DFT results

Within r2SCAN+rVV10, LiAgSn2Si3As6 (I222) is found to have a cell volume of 1212 Å³, a number of formula units Z of 4 and a volume per atom of 23.30 Å³. Cs4CdP2 (R-3m) was studied in r2SCAN+rVV10, where its unit cell volume (hexagonal axes, 21 atoms) equals 927.6 Å³. Within r2SCAN+U, KVP4O12 (C2/m) is found to have a volume of the unit cell of 1066 Å³ and a number of formula units Z of 4. Rb2SrF2I2 (I4/mmm) was studied in DFT-r2SCAN, where its cell volume V equals 449.0 Å³ and its number of formula units Z equals 2. Within DFT-r2SCAN, ScZr2ZnCu2Al3 (Amm2) is found to have a cell volume of 303.8 Å³ and a number of atoms in the cell of 18. Within optB88-vdW, BaSrGe4As4 (P2/m) is found to have a unit cell volume of 265.5 Å³ and a number of atoms in the cell of 10. α-Ga2O3 (R-3c) was studied in DFT-PBEsol, where its unit cell volume (hexagonal axes, 30 atoms) equals 292.1 Å³. BaCaSnAs2 (Cmc21) was studied in DFT-HSE06, where its unit cell volume (Z = 4) equals 608.3 Å³ and its volume per atom equals 30.41 Å³. Sc2B3C (P6/mmm) was studied in DFT-r2SCAN, where its volume of the conventional unit cell equals 113.5 Å³ and its number of formula units Z equals 2. PbSn3Te3Se (Amm2) was studied in DFT-HSE06, where its conventional cell volume equals 509.8 Å³ and its number of formula units Z equals 2. Cu2BeO3 (I-4m2) was studied in DFT-r2SCAN, where its volume of the unit cell equals 112.7 Å³, its number of atoms in the cell equals 12 and its volume per atom equals 9.390 Å³. La3SnO2 (Fmmm) was studied in DFT-PBEsol, where its conventional cell volume (24 atoms) equals 550.4 Å³. Within r2SCAN+rVV10, Li2HfTeO6 (R3) is found to have a unit cell volume (hexagonal axes) of 336.0 Å³ and a number of atoms in the cell of 30. Within DFT-r2SCAN, CaPr2Y2Zn3 (P4/mmm) is found to have a volume of the conventional unit cell (Z = 1) of 220.6 Å³ and a volume per atom of 27.58 Å³. Within vdW-DF3-opt1, PbGeAs2 (I-42d) is found to have a cell volume (16 atoms) of 410.8 Å³. BaCdFeH6 (F-43m) was studied in optB88-vdW, where its unit cell volume equals 396.9 Å³ and its number of atoms in the cell equals 36. Ba2CaTi3O9 (Cmm2) was studied in PBE+U, where its unit cell volume (30 atoms) equals 387.4 Å³. Within DFT-r2SCAN, V2Mo3 (Fmmm) is found to have a unit cell volume (20 atoms) of 291.5 Å³. ReMoS3Te (P3m1) was studied in HSE06+D3(BJ), where its volume of the unit cell equals 106.2 Å³ and its number of atoms in the cell equals 6. Y3MgAu3In2 (Amm2) was studied in DFT-r2SCAN, where its volume of the unit cell equals 408.6 Å³, its number of formula units Z equals 2 and its volume per atom equals 22.70 Å³. MnSnF6 (P-1) was studied in DFT-r2SCAN, where its cell volume (8 atoms) equals 116.3 Å³. MnFeCo4Ni2 (P3m1) was studied in DFT-PBEsol, where its unit cell volume equals 83.13 Å³ and its number of formula units Z equals 1. Within MACE-MPA-0 (machine-learned potential), La2FeGaC (P4/mmm) is found to have a unit cell volume (5 atoms) of 105.2 Å³. Cs7Co2Cl6F5 (P4/mmm) was studied in DFT-r2SCAN, where its conventional cell volume equals 555.8 Å³ and its number of atoms in the cell equals 20. Within DFT-HSE06, MgB2Se4 (I4/m) is found to have a volume of the conventional unit cell of 288.4 Å³ and a number of formula units Z of 2. CaMnO2 (R-3m) was studied in r2SCAN+U, where its unit cell volume (hexagonal axes, Z = 3) equals 147.2 Å³. Within DFT-r2SCAN, Sc2RuCu2 (I4/mmm) is found to have a cell volume V of 155.2 Å³, a number of atoms in the cell of 10 and a volume per atom of 15.52 Å³. Hf2CSb (P63/mmc) was studied in optPBE-vdW, where its conventional cell volume equals 141.4 Å³ and its number of formula units Z equals 2. Sn2SbS2Br3 (Cmc21) was studied in rev-vdW-DF2, where its unit cell volume (32 atoms) equals 939.5 Å³. Within DFT-r2SCAN, MoCu (Pmma) is found to have a unit cell volume of 54.65 Å³ and a number of formula units Z of 2. Within PBE0, SiO2 (I-42d) is found to have a conventional cell volume (Z = 12) of 511.9 Å³. CsIF6 (R-3) was studied in DFT-PBEsol, where its volume of the unit cell (hexagonal axes) equals 471.3 Å³ and its number of atoms in the cell equals 24.